Computed values

Compound  Symmetry  Theory  Result
cubic Nb (niobium metal)  No. 225  PET-OMat-S (machine-learned potential)  volume of the conventional unit cell 75.78 Å³; number of atoms in the cell 4
NiZn2Cu4  R3m  PBEsol  cell volume V (hexagonal axes) 247.3 Å³; number of formula units Z 3; volume per atom 11.78 Å³
Heusler MgNi2Sb  -  r2SCAN  cell volume (Z = 4) 228.2 Å³
monoclinic Sr2ZrTiO6  No. 12  r2SCAN+D3(BJ)-ATM  conventional cell volume 256.5 Å³; number of formula units Z 2
rhombohedral H2TaNbO6  No. 146  PBEsol  volume of the conventional unit cell (hexagonal axes) 267.2 Å³; number of atoms in the cell 30; volume per atom 8.908 Å³
tetragonal ZnSb2  No. 92  r2SCAN+rVV10  conventional cell volume 735.4 Å³; number of atoms in the cell 24; volume per atom 30.64 Å³
Sn  Pm-3m  RPBE  volume of the unit cell 30.63 Å³; number of atoms in the cell 1
Mo4Ag  I4/m  EAM (force field)  cell volume V (Z = 2) 161.7 Å³